Calculated properties

formula  symmetry  method  result
Co1 O5 Sr1 Te1  C2/c, no. 15  r²SCAN+U shifted to the HSE06 gap  principal refractive index at 589 nm (axis inclined 16° to c) 1.90; n(589 nm) at 38° from the a axis 1.94; n (E ∥ b, λ = 589 nm) 1.96
BiBO<sub>3</sub> (bismuth orthoborate)  R3m, no. 160  r²SCAN shifted to the HSE06 gap + spin-orbit coupling  n<sub>⊥c</sub> (λ = 589 nm) 2.24; refractive index n<sub>c</sub> at 589 nm 2.06
ordered TiNBr<sub>0.5</sub>Cl<sub>0.5</sub>  Pmm2, no. 25  r²SCAN+rVV10 shifted to the HSE06 gap  refractive index along the a axis at 589 nm 2.76; n (E ∥ b, λ = 589 nm) 3.19; refractive index n<sub>c</sub> at 589 nm 2.46
Fr1 I2 Tl1  R-3m, no. 166  r²SCAN shifted to the HSE06 gap + spin-orbit coupling  n<sub>⊥c</sub> (λ = 589 nm) 2.13; refractive index n<sub>c</sub> at 589 nm 2.09
Ra2CaTe3  P-3m1  r²SCAN+rVV10 shifted to the HSE06 gap  n<sub>⊥c</sub> (λ = 589 nm) 2.53; refractive index n<sub>c</sub> at 589 nm 2.56
Cl8 H2 Np1 Rb1  P-1, no. 2  r²SCAN+rVV10 shifted to the HSE06 gap  589 nm refractive index along an indicatrix axis inclined at 41° to b 1.75; principal refractive index at 589 nm (axis inclined 40° to c) 1.79; n(589 nm) at 48° from the a axis 1.82
Bi1 In1 O6 Te1  P-31c, no. 163  r²SCAN shifted to the HSE06 gap + spin-orbit coupling  n<sub>⊥c</sub> (λ = 589 nm) 2.27; refractive index n<sub>c</sub> at 589 nm 2.25
Rb3 S3 Sn1  C2/m, no. 12  r²SCAN+rVV10 shifted to the HSE06 gap  n (E ∥ b, λ = 589 nm) 2.08; n(589 nm) at 20° from the a axis 2.08; principal refractive index at 589 nm (axis inclined 46° to c) 2.10
Mn1 O6 Sn1 W1  P-31c, no. 163  r²SCAN+U shifted to the HSE06 gap  n<sub>⊥c</sub> (λ = 589 nm) 2.36; refractive index n<sub>c</sub> at 589 nm 2.20
Na2PuBr2Cl4  C2/m  r²SCAN+rVV10 shifted to the HSE06 gap  n (E ∥ b, λ = 589 nm) 1.85; principal refractive index at 589 nm (axis inclined 11° to c) 1.88; n(589 nm) at 41° from the a axis 2.05
BaNi<sub>2</sub>V<sub>2</sub>O<sub>8</sub> (barium nickel vanadate)  R-3, no. 148  r²SCAN+U shifted to the HSE06 gap  n<sub>⊥c</sub> (λ = 589 nm) 2.15; refractive index n<sub>c</sub> at 589 nm 2.16
Ba3 Er4 O9  R32, no. 155  r²SCAN shifted to the HSE06 gap  n<sub>⊥c</sub> (λ = 589 nm) 1.96; refractive index n<sub>c</sub> at 589 nm 1.99
Ag1 Ni2 O6 Ru1  R3, no. 146  r²SCAN+U shifted to the HSE06 gap  n<sub>⊥c</sub> (λ = 589 nm) 2.99; refractive index n<sub>c</sub> at 589 nm 3.12
Cu1 Li2 Ni1 O4  C2/c, no. 15  r²SCAN+U shifted to the HSE06 gap  n(589 nm) at 65° from the a axis 2.59; principal refractive index at 589 nm (axis inclined 24° to c) 2.88; n (E ∥ b, λ = 589 nm) 3.05
Ga2 Mg1 O6 Sn1  R3, no. 146  r²SCAN shifted to the HSE06 gap  n<sub>⊥c</sub> (λ = 589 nm) 1.93; refractive index n<sub>c</sub> at 589 nm 1.91
Ba1 Ca1 Mn1 S3  Pnma, no. 62  r²SCAN shifted to the HSE06 gap  refractive index along the a axis at 589 nm 2.37; n (E ∥ b, λ = 589 nm) 2.38; refractive index n<sub>c</sub> at 589 nm 2.36
Sr3Er2UAs6  C2/m  r²SCAN+rVV10 shifted to the HSE06 gap  RI (λ = 589 nm, ⊥ ab plane) 4.35; refractive index along the a axis at 589 nm 4.82; n (E ∥ b, λ = 589 nm) 4.76
C<sub>32</sub>H<sub>28</sub>N<sub>4</sub>NiO<sub>8</sub>  P-1, no. 2  r²SCAN+rVV10 shifted to the HSE06 gap  principal refractive index at 589 nm (axis inclined 23° to c) 1.60; 589 nm refractive index along an indicatrix axis inclined at 41° to b 1.80; n(589 nm) at 28° from the a axis 1.93
B3 F12 Sc1  P6<sub>3</sub>/m, no. 176  r²SCAN shifted to the HSE06 gap  n<sub>⊥c</sub> (λ = 589 nm) 1.41; refractive index n<sub>c</sub> at 589 nm 1.42
Se4 Sn3 Sr1  Pm, no. 6  r²SCAN+rVV10 shifted to the HSE06 gap  principal refractive index at 589 nm (axis inclined 21° to c) 4.15; n(589 nm) at 23° from the a axis 4.50; n (E ∥ b, λ = 589 nm) 4.86
Ba3MgRe2N6  P-3m1  r²SCAN shifted to the HSE06 gap  n<sub>⊥c</sub> (λ = 589 nm) 2.57; refractive index n<sub>c</sub> at 589 nm 2.50
Cl2 O2 Pb4 S1  C2/m, no. 12  r²SCAN+rVV10 shifted to the HSE06 gap  n(589 nm) at 44° from the a axis 2.51; n (E ∥ b, λ = 589 nm) 2.70; principal refractive index at 589 nm (axis inclined 24° to c) 2.77
At2 Ba2 Hg1 O2  C2/m, no. 12  r²SCAN+rVV10 shifted to the HSE06 gap  n(589 nm) at 57° from the a axis 2.20; n (E ∥ b, λ = 589 nm) 2.20; principal refractive index at 589 nm (axis inclined 23° to c) 2.30
LaAcCuO4  I4mm  r²SCAN shifted to the HSE06 gap  n<sub>⊥c</sub> (λ = 589 nm) 2.37; refractive index n<sub>c</sub> at 589 nm 2.06
K1 Mn1 Pu1 Te3  P2<sub>1</sub>/m, no. 11  r²SCAN+rVV10 shifted to the HSE06 gap  n(589 nm) at 37° from the a axis 2.48; principal refractive index at 589 nm (axis inclined 52° to c) 2.93; n (E ∥ b, λ = 589 nm) 3.10
La3BiO7  Cmcm  r²SCAN shifted to the HSE06 gap  refractive index along the a axis at 589 nm 2.14; n (E ∥ b, λ = 589 nm) 2.15; refractive index n<sub>c</sub> at 589 nm 2.14
YSeF (yttrium fluoroselenide)  P-6m2, no. 187  r²SCAN shifted to the HSE06 gap  n<sub>⊥c</sub> (λ = 589 nm) 2.54; refractive index n<sub>c</sub> at 589 nm 2.59
RuAsTe  P21  r²SCAN shifted to the HSE06 gap  n (E ∥ b, λ = 589 nm) 4.92; n(589 nm) at 49° from the a axis 4.95; principal refractive index at 589 nm (axis inclined 26° to c) 5.18
C<sub>9</sub>H<sub>14</sub>N<sub>2</sub>O<sub>2</sub>  P-1, no. 2  r²SCAN+rVV10 shifted to the HSE06 gap  refractive index along the a axis at 589 nm 1.59; principal refractive index at 589 nm (axis inclined 3° to c) 1.65; refractive index n for 589 nm light polarised nearly perpendicular to (010) 1.69
beta-K2Te2  P63/mmc  r²SCAN+rVV10 shifted to the HSE06 gap  n<sub>⊥c</sub> (λ = 589 nm) 2.00; refractive index n<sub>c</sub> at 589 nm 3.24
Br6 Cs1 Pu1 Sc1  C2, no. 5  r²SCAN+rVV10 shifted to the HSE06 gap  refractive index along the a axis at 589 nm 1.59; n (E ∥ b, λ = 589 nm) 1.79; refractive index n<sub>c</sub> at 589 nm 1.84
C14H11NO4S  P-1  r²SCAN+rVV10 shifted to the HSE06 gap  principal refractive index at 589 nm (axis inclined 23° to c) 1.69; 589 nm refractive index along an indicatrix axis inclined at 30° to b 1.79; n(589 nm) at 20° from the a axis 1.95